Formula; Space group; Theory; G [GPa]; Young's modulus of elasticity [GPa]; Poisson's ratio; Volumetric mass density [g/cm^3]; Bulk modulus −V(∂P/∂V) [GPa]; Universal elastic anisotropy (A_U)
Fe2NbTa; Fm-3m, no. 225; DFT (r2SCAN); 72.2; 193; 0.33; 11.1; 193; 0.05
Nb3Ta4W; P4/mmm, no. 123; DFT (r2SCAN); 52.5; 145; 0.38; 13.9; 202; 0.14